## AuK2P (#63)
PBEsol results
cell volume: 437.4 Å³
number of atoms in the cell: 16

## NaKNb2O6 (R3)
LDA results
conventional cell volume (hexagonal axes): 364.5 Å³
number of formula units Z: 3

## TiAg4Se4 (#121)
PBEsol results
unit cell volume: 429.0 Å³
number of atoms in the cell: 18

## Nb8Pt (I4/mmm)
r2SCAN results
conventional cell volume: 317.8 Å³
number of formula units Z: 2
volume per atom: 17.65 Å³